Calculated properties

DFT-PBEsol gives Mg3Mn3Se4Te2 [P3m1] (remark: not the ground state) a magnetic moment of 14.82 μB/formula unit.
r2SCAN+U predicts that Fe₄Ni₃Li₄O₁₁ [C2/m] has a magnetic moment of 0.00 μB/formula unit.
DFT-r2SCAN predicts that Pd₆La₂Si [R-3m] has a magnetic moment of 0.00 μB/formula unit.
r2SCAN+rVV10 predicts that ScCs₃Cl₆ [P2₁/c] has a magnetic moment of 0.00 μB/formula unit.
r2SCAN+rVV10 predicts that TaAg₂LiTe₄ [I222] has a magnetic moment of 0.00 μB/formula unit.
DFT-r2SCAN gives SnAl₂ZnAs₄ [I-42m] a magnetic moment of 0.00 μB/formula unit.
DFT-r2SCAN predicts that Be₂CaSi₂ [I4/mmm] has a magnetic moment of 0.00 μB/formula unit.
DFT-r2SCAN gives SnMnAgTlCl₆ [R3] (remark: another spin order may be lower) a magnetic moment of 5.0 μB/formula unit.
r2SCAN+rVV10 gives Ba₃O [P6₃/mcm] a magnetic moment of 1.13 μB/formula unit.
r2SCAN+U+rVV10 gives Co(BF4)2 [C2/c] a magnetic moment of 3.00 μB/formula unit.
r2SCAN+rVV10 predicts that antifluorite K2PtCl6 [Fm-3m] has a magnetic moment of 0.00 μB/formula unit.
DFT-r2SCAN predicts that AgGdMg₂ [I4/mmm] has a magnetic moment of 0.00 μB/formula unit.